DFT results

## HfNI (hafnium nitride iodide) (R3̄m)
r2SCAN+rVV10 results
energy above hull: 40 meV/atom
cohesive energy: 5.95 eV/atom
density: 8.58 g/cm³
formation energy with spin-orbit coupling: -1.626 eV/atom

## Pb₂SrBa₃O₈ (Amm2), lattice parameters set to Ba₃SrSn₂O₈ values
r²SCAN results
electron effective mass: 0.43 electron masses

## Li2PbSiSeS3 (Cm)
r²SCAN results
energy above hull: 24 meV/atom
cohesive energy: 3.80 eV/atom
density: 4.16 g/cm³
formation energy with spin-orbit coupling: -1.017 eV/atom

## Fm-3m Ag(110) on Pna21 BeSiN2(010)
r2SCAN+rVV10 with HSE06 band edges results
remark: this method failed a lab check: a barrier's change between two metals on one substrate
electron barrier: 3.70 eV
hole barrier: 2.81 eV

## VTaCu₆Se₈ (P4̄m2)
r²SCAN results
lowest optical phonon at the zone centre (negative if imaginary): 39.98 cm⁻¹
mean lattice thermal conductivity at 300 K: 5.314 W/(m K)
lattice thermal conductivity across the c axis at 300 K: 5.388 W/(m K)
lattice thermal conductivity along the c axis at 300 K: 5.164 W/(m K)
mean lattice thermal conductivity at 300 K with a single isotope of each element: 5.360 W/(m K)

## HgTlRbBr₄ (P2₁/m)
r2SCAN+rVV10 shifted to the HSE06 gap results
refractive index at long wavelengths: 1.98
electronic permittivity: 3.94
refractive index at 589 nm: 2.07
birefringence at long wavelengths: 0.121
birefringence at 589 nm: 0.146
Abbe number: 14

## InBiSe₃ (Cmc2₁)
r2SCAN+rVV10 results
electron mass within layers: 0.29 m_e
electron density of states mass: 0.54 m_e
effective density of conduction states at 300 K: 1e+19 per cm³
distance to the next conduction band: 0.29 eV
hole mass: 0.64 m_e
hole mass within layers: 0.50 m_e

## GaCdEr (P6̄2m)
r²SCAN results
electrons per atom (filled shells, Er 5d): 2.2
band centre from the Fermi level (filled shells, Er 5d): -2.37 eV
electrons per atom (filled shells, Cd 4d): 9.9
band centre from the Fermi level (filled shells, Cd 4d): -9.51 eV
electrons per atom (filled shells, Ga 4s): 1.3
band centre from the Fermi level (filled shells, Ga 4s): -6.77 eV

## La3MgAg4 (P4/mmm)
r²SCAN results
interband ε2 (0.5 eV): 85
interband ε2 (0.75 eV): 37
interband ε2 (1 eV): 25
interband ε2 (1.25 eV): 21
interband ε2 (1.5 eV): 19
interband ε2 (2 eV): 15

## La2C3 (I-43d), (110) surface, ending in C over La
r²SCAN results
work function: 2.73 eV

## W₄Ti (I4/m)
MACE-MPA-0 (machine-learned potential) results
formation energy: -0.08 eV per atom

## SnSb₃Se₆ (P2₁/m), antimony-121 Mössbauer spectra
r2SCAN+rVV10 results
mean isomer shift against InSb: -6.04 mm/s